Calculated properties

formula; symmetry; functional; result
Mg₅Ag; P4/mmm; r²SCAN; "average QTAIM charge of Mg 0.43 e; average QTAIM charge of Ag -2.17 e"
V₂Rh₅Pt₅; C2/m; r²SCAN; "average QTAIM charge of V 1.39 e; average QTAIM charge of Rh -0.07 e; average QTAIM charge of Pt -0.49 e"
ScTi2In; Ama2; r²SCAN; "average QTAIM charge of Sc 1.23 e; average QTAIM charge of Ti 0.35 e; average QTAIM charge of In -1.93 e"
Rb₂NaRh₃F₁₂; R3̄m; r²SCAN; "average QTAIM charge of Rb 0.94 e; average QTAIM charge of Na 0.90 e; average QTAIM charge of Rh 1.68 e; average QTAIM charge of F -0.65 e"
ZrPt₂Zn₃; P6/mmm; r²SCAN; "average QTAIM charge of Zr 1.68 e; average QTAIM charge of Pt -1.19 e; average QTAIM charge of Zn 0.23 e"
LaBO₃; P1̄; r²SCAN; "average QTAIM charge of La 2.26 e; average QTAIM charge of B 2.40 e; average QTAIM charge of O -1.55 e"
MnPa2SeS4; C2/m; r²SCAN; "average QTAIM charge of Mn 1.27 e; average QTAIM charge of Pa 2.16 e; average QTAIM charge of Se -1.01 e; average QTAIM charge of S -1.15 e"
CrPd3Au2; Cmmm; r²SCAN; "average QTAIM charge of Cr 0.98 e; average QTAIM charge of Pd -0.20 e; average QTAIM charge of Au -0.19 e"
Ag₆Al₅; P1; r²SCAN; "average QTAIM charge of Ag -0.64 e; average QTAIM charge of Al 0.77 e"
LaNiRhSi₂; I4̄m2; r²SCAN; "average QTAIM charge of La 1.54 e; average QTAIM charge of Ni -0.32 e; average QTAIM charge of Rh -1.11 e; average QTAIM charge of Si -0.06 e"
Lu₇Ni₂Te₂; Imm2; r²SCAN; "average QTAIM charge of Lu 1.18 e; average QTAIM charge of Ni -2.52 e; average QTAIM charge of Te -1.60 e"
Fe₂Pd₈As; C2/m; r²SCAN; "average QTAIM charge of Fe 0.83 e; average QTAIM charge of Pd -0.22 e; average QTAIM charge of As 0.14 e"